Calculated properties

formula & symmetry & method & result \\
\hline
rock-salt zinc monoxide & Fm$\bar{3}$m, #225 & GGA-PBEsol & unit cell volume (8 atoms) 77.64 Å³; volume per atom 9.704 Å³ \\
Al$_3$LuC$_3$ & P6$_3$/mmc, #194 & r2SCAN+rVV10 & unit cell volume 168.6 Å³; number of formula units Z 2; volume per atom 12.04 Å³ \\
PbMnO3 & Pm-3m & r2SCAN+U & unit cell volume 57.15 Å³; number of atoms in the cell 5; volume per atom 11.43 Å³ \\
SiSSe & Cc, #9 & mBEEF & unit cell volume (12 atoms) 304.0 Å³ \\
NiYbSb & F$\bar{4}$3m, #216 & r2SCAN meta-GGA & unit cell volume (12 atoms) 252.0 Å³; volume per atom 21.00 Å³ \\
Pt$_2$NiAl & P4/mmm, #123 & HSEsol & unit cell volume 53.25 Å³; number of formula units Z 1 \\
AuBe5 & F-43m & r2SCAN meta-GGA & unit cell volume (Z = 4) 226.8 Å³ \\
Ni$_3$Pt$_3$Mn$_2$ & Pmmm, #47 & GGA-PBEsol & unit cell volume 101.5 Å³; number of formula units Z 1 \\
AlIn$_5$As$_4$Sb$_2$ & Pmm2, #25 & GGA-PBEsol & unit cell volume 352.1 Å³; number of formula units Z 1 \\
MoSi2-type PdTi$_2$ & I4/mmm, #139 & r2SCAN meta-GGA & unit cell volume 95.58 Å³; number of atoms in the cell 6 \\
SnGaCa$_2$N$_3$ & P2$_1$/c, #14 & r2SCAN meta-GGA & unit cell volume 416.1 Å³; number of formula units Z 4 \\
hafnium zirconate & P$\bar{4}$m2, #115 & r2SCAN+D3(BJ)+SOC & unit cell volume 66.56 Å³; number of atoms in the cell 6 \\
ZnTh2HfP2N8 & C2 & GGA-PBEsol & unit cell volume (28 atoms) 350.3 Å³ \\
D022 Pd$_3$Ta & I4/mmm, #139 & EAM (force field) & unit cell volume (8 atoms) 125.9 Å³ \\
Ag$_3$Ba$_4$Ge$_{20}$ & Pm$\bar{3}$n, #223 & revTPSS & unit cell volume (54 atoms) 1268 Å³ \\
DySI & Pmmn, #59 & rev-vdW-DF2 & unit cell volume 202.3 Å³; number of formula units Z 2 \\
delafossite copper(I) chromite & - & LAK & unit cell volume (hexagonal axes) 136.8 Å³; number of formula units Z 3 \\
Y2In3Ga3N8 & P3m1 & GGA-PBEsol & unit cell volume 231.9 Å³; number of formula units Z 1 \\
Ni$_5$Pd$_4$ & I4/mmm, #139 & HSE06 hybrid DFT & unit cell volume (18 atoms) 239.9 Å³; volume per atom 13.33 Å³ \\
CoFeY & Imma, #74 & GGA-PBEsol & unit cell volume 180.1 Å³; number of formula units Z 4 \\
ZrTi3C2S2 & P3m1 & r2SCAN meta-GGA & unit cell volume 105.9 Å³; number of formula units Z 1 \\
palladium ditelluride & P$\bar{3}$m1, #164 & rVV10 & unit cell volume 78.91 Å³; number of atoms in the cell 3 \\
Hg$_4$CaSr & Cm, #8 & r2SCAN meta-GGA & unit cell volume 322.5 Å³; number of formula units Z 2 \\
Fe2VGe & Fm-3m & r2SCAN meta-GGA & unit cell volume 190.1 Å³; number of atoms in the cell 16 \\